{"compound": "Cs2Bi2O5", "space_group": "P1, No. 1", "method": "DFT (PBEsol)", "unit cell volume (Z = 1) [Å³]": 208.6}
{"compound": "LiZrCoPb", "space_group": "P4_2/mmc, No. 131", "method": "PET-OMat-S (machine-learned potential)", "unit cell volume (8 atoms) [Å³]": 134.0}